Calculated properties

AgCuGeSe3 in Cc, #9 was studied in the study of doping limits (r²SCAN, against HSE06's band edges), where its upper limit of the Fermi level under n-type doping, measured down from the CBM equals -0.151 eV and its p-type doping limit relative to the valence band maximum equals -0.47 eV.

hexagonal diamond Si in P63/mmc was studied in the study of doping limits (r²SCAN, against HSE06's band edges), where its upper limit of the Fermi level under n-type doping, measured down from the CBM equals -1.16 eV, its p-type doping limit relative to the valence band maximum equals -1.53 eV and its lower of the n-type and p-type doping limits equals -1.53 eV.